Computed values

Crystal & Symmetry & System & Theory & Remark & Surface energy [J m⁻²] \\
\hline
Au₁₆Y₁₅La & Fm3̄m & (111) surface & r²SCAN & - & 1.12 \\
beryllium molybdate & F4̄3m & (331) surface & PBEsol & may be polar & 0.43 \\
manganese sulfide & P6₃/mmc & (112̄0) surface & r²SCAN & - & 0.63 \\
MgIr2O6 & P42/mnm & (001) surface, 13.9 Å film & r²SCAN & - & 2.42 \\
GaAu & P6₃/mmc & (112̄0) surface, 9.6 Å film & PET-OMat-S (machine-learned potential) & - & 0.63 \\
Zr₂S & Pnnm & (010) surface, terminated by S (out of ZrS), with a half layer of Zr, Zr (out of ZrS), S, Zr, Zr₂S, Zr, Zr, Zr₂S, Zr, S, ZrS, 2 Zr, ZrS and S beneath & r²SCAN & - & 1.49 \\
Ga₃KO₅ & P2₁2₁2₁ & (011) surface & r²SCAN & - & 0.86 \\
TiTa2Fe8Al & P3m1 & (10-11) surface & r²SCAN & - & 2.65 \\
Zn₂Au₂Sr & I4/mmm & (100) surface, 4.2 Å film & r²SCAN & - & 0.87 \\
InLaBa₂Se₄ & P2/m & (101̄) surface, terminated by a half layer of BaIn, with Se beneath & r2SCAN+rVV10 & - & 0.60 \\
Tc₂V₂Ti & I4/mmm & (107) surface & r²SCAN & - & 3.07 \\
AlGaPd & R3̄m & (011̄2) surface & r²SCAN & - & 1.11 \\
TiNb2Mo4Al & R-3m & (10-10) surface, 6.5 Å film & SCAN+rVV10 & doubtful: it includes the strain energy of another functional's geometry & 2.92 \\
CaCu4In & F-43m & (110) surface, ending in half a plane of Cu over CaCu2In & r²SCAN & - & 1.25 \\
niobium iron antimonide & F4̄3m & (100) surface, terminated by a half layer of Fe, with NbSb beneath & r²SCAN & - & 2.41 \\
AlMoHf₆ & I4/mmm & (100) surface, 11.3 Å film & r2SCAN+rVV10+SOC & doubtful: it includes the strain energy of another functional's geometry & 2.11 \\